We ran r²SCAN on Cd2 Np1 O8 Rh1 (Cmmm) and found that its density of states effective mass for electrons is 29 m₀, its effective density of states at the conduction band edge at 300 K is 3.9e+21 cm⁻³, its ΔE to next CB (same spin) is 0.00 eV, its effective mass of a hole (m*h) is 1.7 m₀, its hole DOS effective mass is 2.7 m₀ and its valence band effective density of states Nv at 300 K is 1.1e+20 cm⁻³.
We ran r²SCAN on ordered Ta0.5Nb0.5PtGa (Pm) and found that its density of states effective mass for electrons is 0.32 m₀, its effective density of states at the conduction band edge at 300 K is 4.5e+18 cm⁻³, its gap to the next-higher conduction band is 0.06 eV, its effective mass of a hole (m*h) is 0.38 m₀, its hole DOS effective mass is 2.1 m₀ and its valence band effective density of states Nv at 300 K is 7.4e+19 cm⁻³.
We ran r²SCAN on H2 Se1 Zr1 (R3m) and found that its density of states effective mass for electrons is 2.8 m₀, its effective density of states at the conduction band edge at 300 K is 1.2e+20 cm⁻³, its gap to the next-higher conduction band is 0.00 eV, its effective mass of a hole (m*h) is 0.60 m₀, its hole DOS effective mass is 1.3 m₀ and its valence band effective density of states Nv at 300 K is 3.8e+19 cm⁻³.
When Mo2 O8 Zr1 (P-3m1) is calculated with r2SCAN+rVV10, the density of states effective mass for electrons is 2.4 m₀, the effective density of states at the conduction band edge at 300 K is 9.1e+19 cm⁻³, the gap to the next-higher conduction band is 0.00 eV, the effective mass of a hole (m*h) is 3.9 m₀, the hole DOS effective mass is 12 m₀ and the valence band effective density of states Nv at 300 K is 1e+21 cm⁻³.